With r²SCAN+rVV10, we obtain for Ag2TaSe4 in P-42m, tetragonal an E_hull of 121 meV per atom, a cohesive energy of 4.01 eV/atom, a density of states at the Fermi level of 0.79 per eV per atom, an unrenormalised electronic heat capacity coefficient of 13.09 mJ/(mol K²), a calculated density of 5.97 g/cc and a heat of formation with spin-orbit effects included of -0.368 eV/atom.
Calculations on V4AuC2S in P-6m2, hexagonal with r²SCAN yield an E_hull of 87 meV per atom, a cohesive energy of 5.68 eV/atom, a density of states at the Fermi level of 0.73 per eV per atom, an unrenormalised electronic heat capacity coefficient of 13.76 mJ/(mol K²), a calculated density of 8.03 g/cc and a heat of formation with spin-orbit effects included of -0.648 eV/atom.
Calculations on SrAg3Ge in P4/nmm, tetragonal with r²SCAN yield an E_hull of 52 meV per atom, a cohesive energy of 3.12 eV/atom, a density of states at the Fermi level of 0.41 per eV per atom, an unrenormalised electronic heat capacity coefficient of 4.75 mJ/(mol K²) and a calculated density of 7.21 g/cc.
With r²SCAN, we obtain for Sc2AuZn in Fm-3m, cubic an E_hull of 16 meV per atom, a cohesive energy of 3.87 eV/atom, a density of states at the Fermi level of 0.61 per eV per atom, an unrenormalised electronic heat capacity coefficient of 5.76 mJ/(mol K²), a calculated density of 7.72 g/cc and a heat of formation with spin-orbit effects included of -0.657 eV/atom.
With r²SCAN, we obtain for FeCoIr4 in Cmc21, orthorhombic an E_hull of 76 meV per atom, a cohesive energy of 6.32 eV/atom, a density of states at the Fermi level of 0.85 per eV per atom, an unrenormalised electronic heat capacity coefficient of 11.94 mJ/(mol K²), a calculated density of 18.23 g/cc and a heat of formation with spin-orbit effects included of -0.017 eV/atom.
With r²SCAN, we obtain for BaMnPdAs2 in I-4m2, tetragonal an E_hull of 48 meV per atom, a cohesive energy of 3.90 eV/atom, a density of states at the Fermi level of 0.45 per eV per atom, an unrenormalised electronic heat capacity coefficient of 5.35 mJ/(mol K²) and a calculated density of 6.59 g/cc.
Calculations on TaRhIrPd in Pmmm, orthorhombic with r²SCAN yield an E_hull of 68 meV per atom, a cohesive energy of 6.72 eV/atom, a density of states at the Fermi level of 0.75 per eV per atom, an unrenormalised electronic heat capacity coefficient of 7.04 mJ/(mol K²), a calculated density of 16.34 g/cc and a heat of formation with spin-orbit effects included of -0.564 eV/atom.
With r²SCAN, we obtain for LaCoIrSi2 in I-4m2, tetragonal an E_hull of 3 meV per atom, a cohesive energy of 5.91 eV/atom, a density of states at the Fermi level of 0.35 per eV per atom, an unrenormalised electronic heat capacity coefficient of 4.10 mJ/(mol K²), a calculated density of 8.76 g/cc and a heat of formation with spin-orbit effects included of -0.882 eV/atom.
With r²SCAN, we obtain for BaCuSn2 in Cmcm, orthorhombic an E_hull of 87 meV per atom, a cohesive energy of 3.55 eV/atom, a density of states at the Fermi level of 0.31 per eV per atom, an unrenormalised electronic heat capacity coefficient of 2.92 mJ/(mol K²), a calculated density of 6.69 g/cc and a heat of formation with spin-orbit effects included of -0.434 eV/atom.
With r²SCAN, we obtain for Ta2CoAs in P21/m an E_hull of 47 meV per atom, a cohesive energy of 6.25 eV/atom, a density of states at the Fermi level of 0.45 per eV per atom, an unrenormalised electronic heat capacity coefficient of 4.24 mJ/(mol K²), a calculated density of 13.53 g/cc and a heat of formation with spin-orbit effects included of -0.376 eV/atom.
Calculations on Y8Zn in I4/mmm with r²SCAN yield an E_hull of 162 meV per atom, a cohesive energy of 3.75 eV/atom, a density of states at the Fermi level of 1.10 per eV per atom, an unrenormalised electronic heat capacity coefficient of 23.40 mJ/(mol K²) and a calculated density of 4.63 g/cc.
With r²SCAN, we obtain for YIn2 in Cmmm, orthorhombic an E_hull of 17 meV per atom, a cohesive energy of 3.55 eV/atom, a density of states at the Fermi level of 0.44 per eV per atom, an unrenormalised electronic heat capacity coefficient of 3.15 mJ/(mol K²) and a calculated density of 6.95 g/cc.
With r²SCAN, we obtain for ordered Sr0.5Ca0.5Ga in Cmcm, orthorhombic an E_hull of 43 meV per atom, a cohesive energy of 2.87 eV/atom, a density of states at the Fermi level of 0.92 per eV per atom, an unrenormalised electronic heat capacity coefficient of 4.32 mJ/(mol K²) and a calculated density of 3.82 g/cc.
With r²SCAN+rVV10, we obtain for SnSbAs in P3m1, trigonal an E_hull of 120 meV per atom, a cohesive energy of 3.05 eV/atom, a density of states at the Fermi level of 0.53 per eV per atom, an unrenormalised electronic heat capacity coefficient of 3.75 mJ/(mol K²), a calculated density of 6.89 g/cc and a heat of formation with spin-orbit effects included of 0.058 eV/atom.
Calculations on NaRu2(P2O7)2 in P-1, triclinic with r²SCAN yield an E_hull of 0.0 meV per atom, a cohesive energy of 5.20 eV/atom, a density of states at the Fermi level of 0.15 per eV per atom, an unrenormalised electronic heat capacity coefficient of 7.6 mJ/(mol K²) and a calculated density of 3.72 g/cc.
Calculations on Sc2AlGeC in P4/mmm, tetragonal with r²SCAN yield an E_hull of 114 meV per atom, a cohesive energy of 5.26 eV/atom, a density of states at the Fermi level of 0.46 per eV per atom, an unrenormalised electronic heat capacity coefficient of 5.45 mJ/(mol K²) and a calculated density of 4.20 g/cc.
Calculations on ScHfFeCo in P4mm with r²SCAN yield an E_hull of 93 meV per atom, a cohesive energy of 5.14 eV/atom, a density of states at the Fermi level of 0.24 per eV per atom, an unrenormalised electronic heat capacity coefficient of 2.28 mJ/(mol K²), a calculated density of 9.14 g/cc and a heat of formation with spin-orbit effects included of -0.203 eV/atom.
With r²SCAN, we obtain for Y2NiGa12 in P4/nbm, tetragonal an E_hull of 0.0 meV per atom, a cohesive energy of 3.53 eV/atom, a density of states at the Fermi level of 0.23 per eV per atom, an unrenormalised electronic heat capacity coefficient of 8.2 mJ/(mol K²) and a calculated density of 6.63 g/cc.
With r²SCAN, we obtain for Pd2Pt2Zn in Immm an E_hull of 43 meV per atom, a cohesive energy of 4.48 eV/atom, a density of states at the Fermi level of 0.96 per eV per atom, an unrenormalised electronic heat capacity coefficient of 11.30 mJ/(mol K²), a calculated density of 15.04 g/cc and a heat of formation with spin-orbit effects included of -0.259 eV/atom.
With r²SCAN, we obtain for CaMnSb3 in Pbcm, orthorhombic an E_hull of 61 meV per atom, a cohesive energy of 3.09 eV/atom, a density of states at the Fermi level of 0.23 per eV per atom, an unrenormalised electronic heat capacity coefficient of 2.65 mJ/(mol K²), a calculated density of 5.93 g/cc and a heat of formation with spin-orbit effects included of -0.496 eV/atom.
With r²SCAN, we obtain for LaRhGa4 in Pmma an E_hull of 60 meV per atom, a cohesive energy of 4.13 eV/atom, a density of states at the Fermi level of 0.26 per eV per atom, an unrenormalised electronic heat capacity coefficient of 3.60 mJ/(mol K²) and a calculated density of 7.62 g/cc.
With r²SCAN, we obtain for LiSrTlSn in R3m, rhombohedral an E_hull of 0.0 meV per atom, a cohesive energy of 2.72 eV/atom, a density of states at the Fermi level of 0.22 per eV per atom, an unrenormalised electronic heat capacity coefficient of 2.08 mJ/(mol K²), a calculated density of 6.07 g/cc and a heat of formation with spin-orbit effects included of -0.558 eV/atom.
Calculations on CuPtSbO6 in P-31c, trigonal with r²SCAN yield an E_hull of 106 meV per atom, a cohesive energy of 4.11 eV/atom, a density of states at the Fermi level of 0.29 per eV per atom, an unrenormalised electronic heat capacity coefficient of 6.21 mJ/(mol K²), a calculated density of 8.05 g/cc and a heat of formation with spin-orbit effects included of -0.874 eV/atom.
With r²SCAN, we obtain for TaCr in P63/mmc, hexagonal an E_hull of 104 meV per atom, a cohesive energy of 5.62 eV/atom, a density of states at the Fermi level of 0.61 per eV per atom, an unrenormalised electronic heat capacity coefficient of 2.86 mJ/(mol K²), a calculated density of 12.89 g/cc and a heat of formation with spin-orbit effects included of 0.091 eV/atom.